## Zn2SO4 in P2/c
GGA-PBE results
conventional cell volume: 207.0 Å³
number of formula units Z: 2

## Sn4(CO3)I6·H2O in P21/m
r2SCAN+rVV10 results
unit cell volume: 845.2 Å³
number of atoms in the cell: 34
volume per atom: 24.86 Å³

## Tl2MnSiS4 in I-42m
r2SCAN+rVV10 results
unit cell volume (Z = 2): 373.4 Å³
volume per atom: 23.34 Å³

## Si2GeSn in Pmm2
r²SCAN results
unit cell volume: 96.13 Å³
number of formula units Z: 1